Computed values

r²SCAN gives Ca2Ni2Zn [C2/c] an E_hull of 6 meV atom⁻¹, a cohesive energy (E_coh) of 3.18 eV atom⁻¹, a density of states at the Fermi energy of 0.47 per eV per atom, a bare Sommerfeld coefficient of 5.50 mJ/(mol K²) and a ρ of 4.59 g/cm3.
r²SCAN gives V₆Fe₅Co [Immm] an E_hull of 84 meV atom⁻¹, a cohesive energy (E_coh) of 4.72 eV atom⁻¹, a density of states at the Fermi energy of 0.91 per eV per atom, a bare Sommerfeld coefficient of 25.7 mJ/(mol K²) and a ρ of 7.16 g/cm3.
r²SCAN gives ordered Mg₀.₅Zn₀.₅Pt [I4/mmm] an E_hull of 0.0 meV atom⁻¹, a cohesive energy (E_coh) of 4.42 eV atom⁻¹, a density of states at the Fermi energy of 0.22 per eV per atom, a bare Sommerfeld coefficient of 1.06 mJ/(mol K²), a ρ of 13.52 g/cm3 and a DFT+SOC formation energy of -0.745 eV atom⁻¹.
r²SCAN gives CaLa₃Co [C2/m] an E_hull of 83 meV atom⁻¹, a cohesive energy (E_coh) of 3.68 eV atom⁻¹, a density of states at the Fermi energy of 1.04 per eV per atom, a bare Sommerfeld coefficient of 12.20 mJ/(mol K²) and a ρ of 4.82 g/cm3.
r²SCAN gives Ca₂NiCu₃Sn₄ [P4̄m2] an E_hull of 45 meV atom⁻¹, a cohesive energy (E_coh) of 3.67 eV atom⁻¹, a density of states at the Fermi energy of 0.44 per eV per atom, a bare Sommerfeld coefficient of 10.3 mJ/(mol K²), a ρ of 6.43 g/cm3 and a DFT+SOC formation energy of -0.319 eV atom⁻¹.
r²SCAN gives Mg₆PtAu₁₂ [R3̄] an E_hull of 60 meV atom⁻¹, a cohesive energy (E_coh) of 3.43 eV atom⁻¹, a density of states at the Fermi energy of 0.27 per eV per atom, a bare Sommerfeld coefficient of 12.2 mJ/(mol K²), a ρ of 13.28 g/cm3 and a DFT+SOC formation energy of -0.433 eV atom⁻¹.
Measurements on U2Co3Al (P63/mmc) find a density of 12.97 g/cm³ (MgZn2 type, X-ray density). r²SCAN predicts that U₂Co₃Al [P6₃/mmc] has an E_hull of 51 meV atom⁻¹, a cohesive energy (E_coh) of 5.00 eV atom⁻¹, a density of states at the Fermi energy of 1.01 per eV per atom, a bare Sommerfeld coefficient of 14.34 mJ/(mol K²), a ρ of 12.91 g/cm3 and a DFT+SOC formation energy of -0.255 eV atom⁻¹.
r²SCAN predicts that ordered Mg₁.₅Zn₄.₅Pd [Immm] has an E_hull of 116 meV atom⁻¹, a cohesive energy (E_coh) of 2.11 eV atom⁻¹, a density of states at the Fermi energy of 0.33 per eV per atom, a bare Sommerfeld coefficient of 5.46 mJ/(mol K²) and a ρ of 6.42 g/cm3.
r²SCAN gives Ba2Au7Zn [P-4m2] an E_hull of 71 meV atom⁻¹, a cohesive energy (E_coh) of 3.47 eV atom⁻¹, a density of states at the Fermi energy of 0.32 per eV per atom, a bare Sommerfeld coefficient of 7.5 mJ/(mol K²), a ρ of 11.79 g/cm3 and a DFT+SOC formation energy of -0.510 eV atom⁻¹.
r²SCAN gives La₂Au₂Sn [Immm] an E_hull of 52 meV atom⁻¹, a cohesive energy (E_coh) of 4.48 eV atom⁻¹, a density of states at the Fermi energy of 0.78 per eV per atom, a bare Sommerfeld coefficient of 9.20 mJ/(mol K²), a ρ of 9.92 g/cm3 and a DFT+SOC formation energy of -0.898 eV atom⁻¹.
r²SCAN gives MgHfRhCu [F4̄3m] an E_hull of 75 meV atom⁻¹, a cohesive energy (E_coh) of 4.81 eV atom⁻¹, a density of states at the Fermi energy of 0.62 per eV per atom, a bare Sommerfeld coefficient of 5.80 mJ/(mol K²), a ρ of 9.61 g/cm3 and a DFT+SOC formation energy of -0.458 eV atom⁻¹.
r²SCAN predicts that Ta₄Cr₂Ge₃C₃ [C2/c] has an E_hull of 68 meV atom⁻¹, a cohesive energy (E_coh) of 6.46 eV atom⁻¹, a density of states at the Fermi energy of 0.44 per eV per atom, a bare Sommerfeld coefficient of 12.4 mJ/(mol K²), a ρ of 11.2 g/cm3 and a DFT+SOC formation energy of -0.353 eV atom⁻¹.
r²SCAN predicts that ScNi₂Si₂ [I4/mmm] has an E_hull of 0.0 meV atom⁻¹, a cohesive energy (E_coh) of 5.34 eV atom⁻¹, a density of states at the Fermi energy of 0.68 per eV per atom, a bare Sommerfeld coefficient of 7.95 mJ/(mol K²) and a ρ of 5.29 g/cm3.
r²SCAN gives CrRuZn₂ [P4mm] an E_hull of 118 meV atom⁻¹, a cohesive energy (E_coh) of 3.18 eV atom⁻¹, a density of states at the Fermi energy of 0.16 per eV per atom, a bare Sommerfeld coefficient of 1.48 mJ/(mol K²) and a ρ of 8.74 g/cm3.
r2SCAN+rVV10 predicts that Cs₂RbP₂ [C2/c] has an E_hull of 49 meV atom⁻¹, a cohesive energy (E_coh) of 2.36 eV atom⁻¹, a density of states at the Fermi energy of 0.16 per eV per atom, a bare Sommerfeld coefficient of 1.90 mJ/(mol K²) and a ρ of 3.70 g/cm3.
r2SCAN+rVV10 predicts that Y₂SbBr₂ [P3̄m1] has an E_hull of 8 meV atom⁻¹, a cohesive energy (E_coh) of 4.61 eV atom⁻¹, a density of states at the Fermi energy of 0.30 per eV per atom, a bare Sommerfeld coefficient of 3.50 mJ/(mol K²), a ρ of 5.01 g/cm3 and a DFT+SOC formation energy of -1.717 eV atom⁻¹.
r²SCAN gives Y₃Ru₂Rh [P4/mmm] an E_hull of 12 meV atom⁻¹, a cohesive energy (E_coh) of 5.57 eV atom⁻¹, a density of states at the Fermi energy of 0.50 per eV per atom, a bare Sommerfeld coefficient of 7.14 mJ/(mol K²) and a ρ of 8.07 g/cm3.
r²SCAN predicts that SrCaPd₂P₂ [P3̄m1] has an E_hull of 7 meV atom⁻¹, a cohesive energy (E_coh) of 4.26 eV atom⁻¹, a density of states at the Fermi energy of 0.52 per eV per atom, a bare Sommerfeld coefficient of 7.26 mJ/(mol K²) and a ρ of 5.32 g/cm3.
r²SCAN gives TiCuZn2 [P4/mmm] an E_hull of 35 meV atom⁻¹, a cohesive energy (E_coh) of 3.07 eV atom⁻¹, a density of states at the Fermi energy of 0.38 per eV per atom, a bare Sommerfeld coefficient of 3.60 mJ/(mol K²) and a ρ of 7.23 g/cm3.
r²SCAN predicts that VCrC2 [R-3m] has an E_hull of 93 meV atom⁻¹, a cohesive energy (E_coh) of 6.06 eV atom⁻¹, a density of states at the Fermi energy of 0.31 per eV per atom, a bare Sommerfeld coefficient of 2.88 mJ/(mol K²) and a ρ of 5.93 g/cm3.
r²SCAN gives ZrCu₂As₂ [P3̄m1] an E_hull of 0.0 meV atom⁻¹, a cohesive energy (E_coh) of 4.42 eV atom⁻¹, a density of states at the Fermi energy of 0.12 per eV per atom, a bare Sommerfeld coefficient of 1.45 mJ/(mol K²) and a ρ of 7.14 g/cm3.
r2SCAN+U gives Mg₃Fe₃O₈ [R3̄m] an E_hull of 52 meV atom⁻¹, a density of states at the Fermi energy of 0.18 per eV per atom, a bare Sommerfeld coefficient of 5.7 mJ/(mol K²) and a ρ of 4.19 g/cm3.
r2SCAN+rVV10 gives Cs₂NiMnS₄ [Fddd] an E_hull of 44 meV atom⁻¹, a cohesive energy (E_coh) of 3.80 eV atom⁻¹, a density of states at the Fermi energy of 0.34 per eV per atom, a bare Sommerfeld coefficient of 6.40 mJ/(mol K²) and a ρ of 3.75 g/cm3.
r²SCAN predicts that Pd₆AuGa₂ [Fmmm] has an E_hull of 57 meV atom⁻¹, a cohesive energy (E_coh) of 4.16 eV atom⁻¹, a density of states at the Fermi energy of 0.35 per eV per atom, a bare Sommerfeld coefficient of 7.38 mJ/(mol K²), a ρ of 11.96 g/cm3 and a DFT+SOC formation energy of -0.412 eV atom⁻¹.